Computed values

* CaAuSi2 (space group P21/m): r²SCAN real part of the dielectric function at 633 nm 12, imaginary part of the dielectric function at 633 nm 20
* Sr6CaMg5 (space group Cmmm): r²SCAN real part of the dielectric function at 633 nm -5.1, imaginary part of the dielectric function at 633 nm 7.3
* La4IrNSe2 (space group P2/m): r2SCAN+rVV10 real part of the dielectric function at 633 nm 8.5, imaginary part of the dielectric function at 633 nm 3.0
* WMoBeB (space group Amm2): r²SCAN real part of the dielectric function at 633 nm 2.8, imaginary part of the dielectric function at 633 nm 17
* Y4AlSe3 (space group Cmmm): r2SCAN+rVV10 real part of the dielectric function at 633 nm -0.12, imaginary part of the dielectric function at 633 nm 9.4
* Y2In5Ga (space group Pbam): r²SCAN real part of the dielectric function at 633 nm -17, imaginary part of the dielectric function at 633 nm 30
* MgHf3Mn2 (space group P4/mmm): r²SCAN real part of the dielectric function at 633 nm 9.9, imaginary part of the dielectric function at 633 nm 29
* Y5Sc3Se8 (space group R-3m): r²SCAN real part of the dielectric function at 633 nm -4.7, imaginary part of the dielectric function at 633 nm 2.4
* Sc4InGeC2 (space group P-6m2): r²SCAN real part of the dielectric function at 633 nm -3.1, imaginary part of the dielectric function at 633 nm 14
* CsCl-type YbIn: r²SCAN real part of the dielectric function at 633 nm 3.2, imaginary part of the dielectric function at 633 nm 18
* HfIrPdGa (space group F-43m): r²SCAN real part of the dielectric function at 633 nm 6.0, imaginary part of the dielectric function at 633 nm 9.1
* BaCuGa2Si (space group Imm2): r²SCAN real part of the dielectric function at 633 nm 8.5, imaginary part of the dielectric function at 633 nm 19
* ZrAu4Al3 (space group R-3m): r²SCAN real part of the dielectric function at 633 nm -5.5, imaginary part of the dielectric function at 633 nm 27
* Sc4Pd2Zn (space group R-3m): r²SCAN real part of the dielectric function at 633 nm -2.9, imaginary part of the dielectric function at 633 nm 8.9
* Yb2Cu2Al (space group Immm): r²SCAN real part of the dielectric function at 633 nm -14, imaginary part of the dielectric function at 633 nm 16
* IrPtB (space group P21/m): r²SCAN real part of the dielectric function at 633 nm -11, imaginary part of the dielectric function at 633 nm 18